First-principles data

When GdO3Ti [Pnma] is calculated with DFT (PBEsol) (remark: doubtful), the unit-cell volume is 229.3 Å³ and the number of atoms in the cell is 20.

When B2 GaRh [Pm-3m] is calculated with DFT (PBEsol), the unit-cell volume (2 atoms) is 27.10 Å³.